DFT results

When a configurationally random alloy of PbxZn1−xSe (x = 0.933) (Fm-3m) is calculated with r2SCAN+rVV10, the mean atomic volume is 28.6 A^3/atom.

When C6H8N2OS (P21/c) is calculated with r2SCAN+rVV10, the effective hole mass along the crystallographic c axis is 3.0 m_0 and the mh* along b is 8.7 m_0.

We ran r²SCAN on Sr2NpHfO6 (C2/m) and found that its mean atomic volume is 14.8 A^3/atom.

When KAgF2 (P63/mmc) (under biaxial strain of +3% in the (11-20) plane, other dimensions fixed) is calculated with HSE06+BSE, the binding energy Eb of the lowest-energy direct exciton is 1.858 eV.

When BaAg2Au2 (I4/mmm) is calculated with r²SCAN, the DOS(EF) is 0.34 per eV per atom.

We ran r2SCAN+rVV10 with HSE06 band edges on an iron-on-hafnium substitution in ordered Hf0.75Zr0.25S2 (R-3m) and found that its ZPL energy for electron capture by the +1 charge state is 1.32 eV, its reorganisation energy λ for electron capture by a centre of charge +1 is 0.28 eV, its average phonon energy ⟨ħω⟩ for electron trapping at a defect of charge +1 is 33 meV, its lower limit on the Huang–Rhys factor for electron capture by a center of charge +1 is 8.4, its classical barrier for nonradiative electron capture in the +1 charge state is 0.95 eV and its emission peak energy for radiative electron capture in charge state +1 is 1.04 eV.

When FePt6Ni (P4/mmm) (+2% biaxial strain in the (001) plane) is calculated with SevenNet-l3i5 (machine-learned potential), the strain energy Es is 8.259 meV atom⁻¹ and the half-trace of the in-plane stress tensor (compression negative) is 4.268 GPa.

When K6Br5 (C2/m) is calculated with r2SCAN+rVV10, the electron population outside the atomic regions per formula unit is 0.53.

We ran TPSS on Cu2HgGeTe3Se (Cm) and found that its DOS near EF (about ±0.4 eV) is 0.145 states/eV per atom.

We ran HSE on a bromine-on-sulfur substitution in Ta2Sb2S7 (Imm2) (crystallographic site 4d, (x, y, z) = (0, 0.39, 0.58)) (remark: further charges may be stable) and found that its ε(+1/0) − Ev is 0.64 eV and its Ec − ε(+1/0) is 0.01 eV.

When YPTe (Pnma) is calculated with r²SCAN, the bare plasma frequency ωpl is 0.36 eV, the root-mean-square Fermi velocity is 2.87 ×10⁵ m/s, the smallest principal plasma frequency is 0.30 eV and the ħω_p (max) is 0.40 eV.

We ran r²SCAN on CuMnGaS3 (Cm) and found that its CBM effective mass is 0.37 m_0.

When La2Ni4Ga3Ge (P-4m2) is calculated with r²SCAN, the mean atomic volume is 17.3 A^3/atom.

We ran GGA-PBEsol on Ti3Fe (P63/mmc) and found that its DOS near EF (about ±0.2 eV) is 1.342 states/eV per atom.

When YSc2Zr2 (P4/mbm) is calculated with r²SCAN, the bare plasma frequency ωpl is 2.72 eV, the root-mean-square Fermi velocity is 2.98 ×10⁵ m/s, the ρ0λ product is 21.1 ×10⁻¹⁶ Ω m², the smallest principal plasma frequency is 2.41 eV, the ħω_p (max) is 3.25 eV and the ρλ along the most favorable axis is 15.2 ×10⁻¹⁶ Ω m².

When the Mössbauer signal from 237Np nuclei in CsAgNpBr5 (C2/c) is calculated with r²SCAN, the δIS (Np, rel. to NpAl2) is 29 mm/s.

We ran r²SCAN on La4Pb3 (I-43d) and found that its elastic modulus c11 is 94.0 GPa, its elastic modulus c12 is 22.8 GPa and its elastic modulus c44 is 22.2 GPa.

When ZrP2S7 (Fddd) is calculated with HSE, the calculated minimum direct band gap is 2.54 eV and the calculated band gap including spin-orbit coupling is 2.50 eV.

When CeHgV2O8 (I-4m2) is calculated with r²SCAN, the mean atomic volume is 13.7 A^3/atom.

We ran r²SCAN on VRh2Pt6 (C2/m) and found that its nearest-neighbour bond length d(Rh–Pt) is 2.67 angstrom, its nearest-neighbour bond length d(V–Pt) is 2.67 angstrom, its nearest-neighbour bond length d(V–Rh) is 2.67 angstrom and its NN Pt–Pt separation is 2.69 angstrom.

We ran r2SCAN+rVV10 on C11H8BrN3O3 (P21) and found that its valence-band hole effective mass at an angle of 2° to a is 7.9 m_0 and its mh* along b is 26 m_0.

When Li4PoO4 (Cmcm) is calculated with r²SCAN, the E above hull is 23 meV atom⁻¹, the cohesive energy (E_coh) is 3.94 eV/atom, the density is 4.95 g/cc and the SOC-corrected formation energy is -1.666 eV/atom.

When a cadmium-on-cesium substitution in Cs2SO4 (caesium sulphate) (Pnma) (Wyckoff position 4c at (0.33, 0.25, 0.91), growth conditions giving the defect its lowest formation energy) is calculated with r2SCAN with HSE06 band edges, the formation energy with the Fermi level at midgap is 1.65 eV.

When SrSeO3 (P1) is calculated with r²SCAN, the mean Bader effective charge QB of Sr is 1.68 e, the mean Bader effective charge QB of Se is 2.03 e and the mean Bader effective charge QB of O is -1.24 e.

When a 2D form of Ti2Sn3S6Se4 (C2/m) (N = 2 layers) is calculated with rVV10, the avg. NN distance rNN is 2.535 angstrom, the thickness excluding van der Waals radii is 9.319 angstrom and the avg. interlayer spacing is 6.041 angstrom.

When La2Cu4Ga3Si (P-4m2) is calculated with r²SCAN, the interband part of Im ε(ω) at a photon energy of 3 eV is 9.3 and the interband part of Im ε(ω) at a photon energy of 5 eV is 8.0.

When Sr3Cu2Au4 (C2/m) is calculated with r²SCAN, the interband part of Im ε(ω) at a photon energy of 0.5 eV is 40, the interband part of Im ε(ω) at a photon energy of 0.75 eV is 15, the interband part of Im ε(ω) at a photon energy of 1 eV is 6.7, the interband part of Im ε(ω) at a photon energy of 1.25 eV is 6.8, the interband part of Im ε(ω) at a photon energy of 1.5 eV is 13 and the interband part of Im ε(ω) at a photon energy of 2 eV is 9.7.

When ScO (scandium(II) oxide) (P63/m) is calculated with r²SCAN, the Sc 3d PDOS at EF (states/eV/Sc atom) is 0.26 and the O 2p PDOS at EF (states/eV/O atom) is 0.018.

We ran r2SCAN+rVV10 on CsYSn2Cl8 (P-1) and found that its nearest-neighbour bond length d(Sn–Cl) is 2.50 angstrom, its nearest-neighbour bond length d(Y–Cl) is 2.60 angstrom and its nearest-neighbour bond length d(Cs–Cl) is 3.35 angstrom.

We ran r²SCAN on MgHf2Mo (P4/mmm) and found that its bare plasma frequency ωpl is 3.75 eV, its root-mean-square Fermi velocity is 3.91 ×10⁵ m/s, its ρ0λ product is 14.3 ×10⁻¹⁶ Ω m², its smallest principal plasma frequency is 3.27 eV, its ħω_p (max) is 3.96 eV and its ρλ along the most favorable axis is 12.5 ×10⁻¹⁶ Ω m².

We ran r²SCAN on Co2Pt2GeSi (P4mm) and found that its reflectance at a wavelength of 450 nm is 49 %, its reflectance at a wavelength of 550 nm is 53 %, its reflectance at a wavelength of 633 nm is 49 % and its reflectance at a wavelength of 650 nm is 49 %.

We ran HSE on Si5GeP8 (Cc) and found that its calculated bandgap is 1.19 eV.